Computed values

r²SCAN+rVV10 run on tetragonal NbIn3S6 in I-4m2 finished: unit cell volume = 1846 Å³, number of atoms in the cell = 80
PBEsol run on monoclinic Zn5Au in P21/m finished: unit cell volume (12 atoms) = 175.2 Å³
r2SCAN run on Zr3Te2Se in Cmcm finished: unit cell volume = 548.6 Å³, number of atoms in the cell = 24
PET-MAD-S 1.6 (machine-learned potential) run on tetragonal NbNaK2Se4 in I-42m finished: unit cell volume (16 atoms) = 478.9 Å³
r²SCAN+U run on orthorhombic AgPS in Pnma finished: unit cell volume (Z = 4) = 249.6 Å³
r2SCAN run on rhombohedral Pt2CaBa3 in R3m finished: unit cell volume (hexagonal axes) = 753.7 Å³, number of formula units Z = 3
MS2 run on ZrS2 in Fm-3m finished: unit cell volume = 243.9 Å³, number of formula units Z = 4
B1WC run on Cs2Ba2PAs in P4mm finished: unit cell volume = 253.7 Å³, number of formula units Z = 1